formula & space group & method & remark & result \\
\hline
La$_2$Sc$_2$N$_2$O$_3$ & #8 & HSE06 & - & cell volume V (Z = 2) 283.6 Å³; volume per atom 15.75 Å³ \\
CsSb$_2$Se$_6$ & #227 & GGA-PBE & - & unit cell volume (Z = 8) 2510 Å³; volume per atom 34.87 Å³ \\
B3 AlP & - & SCAN & - & cell volume (8 atoms) 163.8 Å³ \\
Zr$_4$GaSnC$_2$ & #187 & SG4 & - & unit cell volume 136.6 Å³; number of atoms in the cell 8; volume per atom 17.08 Å³ \\
TiTaNbMo$_6$ & #149 & r²SCAN & - & cell volume (Z = 1) 145.5 Å³ \\
Co$_{10}$CuNi & #8 & GGA-PBEsol & doubtful: it relaxed to a cell whose proportions differ from the given one's by over 8% & unit-cell volume (24 atoms) 249.6 Å³ \\
V$_2$Ag$_9$Al$_3$ & #164 & GGA-PBE & - & volume of the unit cell (Z = 1) 262.9 Å³; volume per atom 18.78 Å³ \\
Al$_4$Se$_3$SCl$_4$ & #1 & HSE06+D3 & - & cell volume 325.3 Å³; number of formula units Z 1 \\
Ba$_3$Ru$_2$ZnO$_9$ & #164 & GGA-PBEsol & - & unit cell volume (Z = 1) 190.9 Å³ \\
Hf$_3$ZrRh$_2$ & #99 & GGA-PBEsol & - & volume of the conventional unit cell 109.7 Å³; number of formula units Z 1 \\
WPt5 & P4/mmm & PET-OMat-S (machine-learned potential) & - & unit cell volume (6 atoms) 93.73 Å³ \\
Li$_4$PCl & #166 & GGA-PBE & - & volume of the conventional unit cell (hexagonal axes, 18 atoms) 336.7 Å³ \\
TiHg & #123 & PET-OMat-S (machine-learned potential) & - & volume of the conventional unit cell (Z = 1) 37.86 Å³ \\
Sr$_2$TiSnO$_6$ & #87 & rigid-ion Morse (force field) & doubtful & volume of the unit cell 254.7 Å³; number of formula units Z 2; volume per atom 12.73 Å³ \\
YAuSn & #186 & SevenNet-l3i5 (machine-learned potential) & - & cell volume V (Z = 2) 144.1 Å³; volume per atom 24.02 Å³ \\
HfZr$_4$CN$_4$ & #160 & MACE-MPA-0 (machine-learned potential) & - & cell volume (hexagonal axes) 368.3 Å³; number of atoms in the cell 30; volume per atom 12.28 Å³ \\
chalcopyrite MgSiP2 & I-42d & GGA-PBEsol & - & unit-cell volume 331.3 Å³; number of formula units Z 4 \\
C54 RuAl$_2$ & - & PET-OMat-S (machine-learned potential) & - & unit cell volume 338.1 Å³; number of formula units Z 8 \\
Pb$_2$TiNbO$_6$ & #123 & GGA-PBE & - & unit cell volume (Z = 1) 130.9 Å³ \\
Bi2 Ir1 Sc4 & I4/mcm & r²SCAN & - & volume of the unit cell 685.7 Å³; number of atoms in the cell 28 \\
Cu$_5$NiSn$_2$ & #38 & GGA-PBEsol & - & unit cell volume (Z = 2) 217.2 Å³; volume per atom 13.58 Å³ \\
BaCaRu$_2$O$_6$ & #123 & MACE-MPA-0 (machine-learned potential) & - & cell volume V (10 atoms) 127.7 Å³ \\
Ni$_6$Ga$_3$SiAs$_2$ & #31 & r²SCAN & - & cell volume 313.9 Å³; number of atoms in the cell 24 \\
YInV$_2$O$_8$ & #82 & PET-MAD-S 1.6 (machine-learned potential) & - & volume of the conventional unit cell 273.3 Å³; number of formula units Z 2 \\
Rb$_3$TaTe$_4$ & #217 & PET-OMat-S (machine-learned potential) & - & cell volume V (Z = 2) 721.5 Å³ \\
PtNiGe$_2$ & #31 & PET-OMat-S (machine-learned potential) & - & unit-cell volume 123.8 Å³; number of atoms in the cell 8 \\
KCdAs & #129 & PET-MAD-S 1.6 (machine-learned potential) & - & unit cell volume 165.2 Å³; number of formula units Z 2 \\
RaAlSiH & #186 & r2SCANh & - & unit-cell volume 179.8 Å³; number of formula units Z 2; volume per atom 22.47 Å³ \\
Cu$_2$Al$_3$ & #164 & LDA & - & volume of the conventional unit cell 70.71 Å³; number of atoms in the cell 5 \\
YCo$_2$In & #225 & r²SCAN & - & volume of the conventional unit cell (16 atoms) 280.6 Å³; volume per atom 17.54 Å³ \\
VRuPt$_2$ & #123 & r2SCAN+rVV10 & doubtful & unit cell volume 56.36 Å³; number of atoms in the cell 4 \\
Ir$_6$Ga$_2$B & #225 & GGA-PBE & - & volume of the conventional unit cell (36 atoms) 504.0 Å³; volume per atom 14.00 Å³ \\